Task: estimate the r2SCAN+D4 result for P₁₄Se₆ (space group P1, No. 1).
Answer: lattice energy U_L 212.2 kJ/mol

Task: estimate the r2SCAN+rVV10 result for trifluorochlorosilane (space group P2₁, No. 4).
Answer: lattice energy U_L 39.4 kJ/mol and lattice energy without the van der Waals correction 15.1 kJ/mol

Task: estimate the Quantum ESPRESSO (B86bPBE-XDM) result for SiH2ClI.
Answer: lattice binding energy 50.2 kJ/mol and V_mol 66.6 cm³/mol

Task: estimate the r2SCAN+D4 result for GeCH₆ (space group R3, No. 146).
Answer: lattice energy U_L 24.2 kJ/mol